formula, symmetry, system, theory, remark, result
"Fm3̄m Ag(111)/F4̄3m AlSb(111)B stack, lattice match 2", -, -, r2SCAN+rVV10, this method failed a lab check: work of separation, W_sep 1.35 J/m2
tetragonal CaMnIrGe₂, "I4̄m2, #119", -, PBEsol+SOC, -, theoretical band-gap energy 0.0 eV
tetragonal ordered Ir₂Ge₀.₅Si₀.₅, "P4/mmm, #123", in the unit cell of Ni₄GeSi, GGA-PBEsol, -, frequency of the lowest Γ-point optical mode (negative values denote imaginary frequencies) 131.7 cm⁻¹
triclinic CsInSn₂F₈, "P1̄, #2", -, r²SCAN, -, closest Sn–F contact distance 2.02 Å; closest In–F contact distance 2.07 Å; closest Cs–F contact distance 2.90 Å
Li3ClI2, Imm2, -1.5% biaxial strain in the (001) plane, PET-OMat-S+D3(BJ) (machine-learned potential), -, energy relative to the unstrained structure 0.696 meV/atom; mean biaxial stress (tension positive) -0.280 GPa
tetragonal SrMgNi₈Sn₄, "I422, #97", -, r²SCAN, -, Sn-site Vzz 12.9 ×10²¹ V/m²; Sn quadrupolar asymmetry parameter ηQ 0.57
orthorhombic Li₂TaNbFe₂Sn₂, "Pmn2₁, #31", 2/2 superlattice, GGA-PBEsol, doubtful, directionally averaged hole effective mass (harmonic mean) 0.889 m₀
K2MnF4, I4/mmm, -, r2SCAN+U, -, energy separation to the next valence band of the same spin 0.16 eV
rhombohedral La₂Th₂Pu, "R3̄m, #166", -, r²SCAN, -, cell volume per atom 33 Å³/atom
Tl2Ce2PaS6, C2/m, -, r2SCAN+rVV10, -, E_hull 71 meV/atom; cohesive energy Ec 5.22 eV atom⁻¹; D_calc 5.59 g/cm3; formation energy with SOC -1.684 eV atom⁻¹
orthorhombic TaMnIrPt, "Pmmm, #47", -, r²SCAN, -, ΔEf -0.6 eV atom⁻¹
amorphous Si15Ge5Se80, -, -, r²SCAN, a learned potential made the glass, εs 6.480